When Li4CaCdSn2 (R-3m, rhombohedral) is calculated with r2SCAN+D3(BJ), the unit cell volume (hexagonal axes, 24 atoms) is 464.5 Å³ and the volume per atom is 19.36 Å³.
When IrSbS (Pmn21, orthorhombic) is calculated with DFT (LDA), the unit cell volume is 111.1 Å³ and the number of formula units Z is 2.
When HgZn4S4Te (R3m) is calculated with Stillinger-Weber (force field), the unit cell volume (hexagonal axes, 30 atoms) is 680.7 Å³.
When rocksalt yttrium monosulfide is calculated with DFT-PBEsol, the unit cell volume (8 atoms) is 162.6 Å³.
We ran DFT (r2SCAN) on Ti4Pt2B9 (P3m1, trigonal) and found that its unit cell volume (30 atoms) is 285.0 Å³ and its volume per atom is 9.500 Å³.
We ran TPSS on InAl2N2As (P3m1, trigonal) and found that its unit cell volume is 96.41 Å³ and its number of atoms in the cell is 6.
We ran hybrid DFT (HSE06) on PtNiCuRu (Imm2, orthorhombic) and found that its unit cell volume (16 atoms) is 205.1 Å³.
We ran AM05 on ScZrSn (I4mm, tetragonal) and found that its unit cell volume (6 atoms) is 130.2 Å³.
When L12-ordered AgCu3 is calculated with hybrid DFT (HSE06), the unit cell volume is 54.00 Å³ and the number of formula units Z is 1.
We ran DFT-PBEsol on V3CrRh20 (Fmm2, orthorhombic) and found that its unit cell volume is 1276 Å³, its number of atoms in the cell is 96 and its volume per atom is 13.29 Å³.
We ran r2SCAN+rVV10+SOC on Tl3InP2Bi2 (C2, monoclinic) and found that its unit cell volume is 519.7 Å³ and its number of formula units Z is 2.
When Hf6Ag5Au (Cmm2, orthorhombic) is calculated with PET-OMat-S (machine-learned potential), the unit cell volume is 470.7 Å³ and the number of formula units Z is 2.
When RbP2Po (P21/m, monoclinic) is calculated with r2SCAN+rVV10, the unit cell volume (16 atoms) is 497.6 Å³ and the volume per atom is 31.10 Å³.
When CaPdIn6 (P4/mmm, tetragonal) is calculated with DFT (r2SCAN), the unit cell volume (8 atoms) is 202.2 Å³.
When NaNiH3 (Pm-3m, cubic) is calculated with DFT (r2SCAN), the unit cell volume (Z = 1) is 39.00 Å³.
We ran PET-OMat-S (machine-learned potential) on CoPt2Cu (R3m, rhombohedral) and found that its unit cell volume (hexagonal axes) is 165.6 Å³ and its number of atoms in the cell is 12.